Fe4Rh3Ir9 (space group P4/mmm) by r2SCAN → maximum local magnetic moment 3.26 μ_B, FM stabilisation energy against the most favourable competing order -90 meV per magnetic atom
In3Rh2Ba (space group #63) by r2SCAN → Ba 5d partial density of states at the Fermi level per eV per Ba atom 0.51, Rh 4d partial density of states at the Fermi level per eV per Rh atom 0.49, In 5s partial density of states at the Fermi level per eV per In atom 0.029, In 5p partial density of states at the Fermi level per eV per In atom 0.32
AlPdNi4As (space group #123) by r2SCAN → real dielectric function ε_1(633 nm) -11, imaginary permittivity ε″ at 633 nm 25
MnMgBiO6 (space group #2) by r2SCAN → mean on-site interatomic force constant (IFC) for Bi 383 N/m, mean on-site interatomic force constant (IFC) for Mg 115 N/m, mean on-site interatomic force constant (IFC) for Mn 403 N/m, mean on-site interatomic force constant (IFC) for O 191 N/m
C14H18Cl2HgN2 (space group #117) by r2SCAN with spin–orbit coupling → valence-band spin splitting 0.00 meV, conduction band spin-splitting energy 0.00 meV
AlAuAg2F6 (space group #12), holes by HSE06 with spin–orbit coupling → thermopower at 600 K for a doping level of 1e+18 cm⁻³ 825 μV/K, thermopower at 600 K for a doping level of 1e+19 cm⁻³ 626 μV/K, thermopower at 600 K for a doping level of 1e+20 cm⁻³ 428 μV/K, thermopower at 600 K for a doping level of 1e+21 cm⁻³ 228 μV/K
ZnTe–InP heterointerface on InAs0.3125P0.6875(110) by HSE06 with spin–orbit coupling (remark: this method failed a lab check: barrier for electrons) → band offset CBM(second layer) − CBM(first layer) -1.22 eV
FeAs4 (space group #15) by r2SCAN → theoretical direct band gap 0.72 eV